First-principles data

| formula | symmetry | system | functional | remark | result |
|---|---|---|---|---|---|
| RhFeSe$_2$ | P$\bar{4}$m2 | - | r2SCAN | - | Curie Weiss temperature -1490 K |
| Sc4Te5S | C2/m | at 600 K | r2SCAN+rVV10 | - | cubic forces at classical thermal displacements percent of harmonic 28; four phonon percent of heat carrying phonons scattering 13; tunnelling percent of conductivity 13 |
| MgSr$_2$Se$_3$ | P$\bar{3}$m1 | on the lattice of Sr2MgS3 | PBEsol | - | bulk modulus 83 GPa |
| Ag$_2$Pd$_4$Ba$_3$ | C2/m | - | r2SCAN | - | permittivity at 633 nm (ε1) 0.94; permittivity at 633 nm (ε2) 12 |
| MnBa$_2$SbSe$_5$ | Cmc2$_1$ | - | r2SCAN+rVV10 | - | log moment slope with log volume -0.26; hydrostatic bulk modulus 37.3 GPa |
| FeZrB$_4$ | Cmmm | - | r2SCAN | - | mean Bader charge (Zr) 1.87 e; mean Bader charge (Fe) 0.44 e; mean Bader charge (B) -0.58 e |
| Ba3PtAu2 | Cmmm | - | r2SCAN | - | states at Fermi level with spin-orbit coupling 0.57 per eV per atom |
| WSi$_2$(101) (I4/mmm)/BaAgSb(0001) (P6$_3$/mmc) stack | - | - | r2SCAN+rVV10 | this method failed a lab check: work of separation | work of separation 0.89 J/m² |
| beta-SeO2 | Pmc21 | - | r2SCAN+rVV10 | - | electrons per atom (filled shells, Se 4p) 2.1; band centre from the valence band top (filled shells, Se 4p) -4.85 eV; electrons per atom (filled shells, O 2p) 4.7; band centre from the valence band top (filled shells, O 2p) -2.62 eV |
| SnFr$_2$BrCl$_5$ | I4mm | - | r2SCAN+rVV10 | - | formation energy -1.78 eV/atom |
| C$_{10}$H$_{22}$Cl$_6$Ga$_2$Se$_2$ | P$\bar{1}$ | - | r2SCAN+rVV10 shifted to the HSE06 gap | - | refractive index at 589 nm (at 19° from a) 1.71; refractive index at 589 nm (at 39° from b) 1.76; refractive index at 589 nm (at 15° from c) 1.79 |
| Al$_5$N$_2$PAs$_2$ | R3m | - | PET-OMat-S (machine-learned potential) | - | lowest optical phonon at the zone centre (negative if imaginary) 47.07 cm⁻¹ |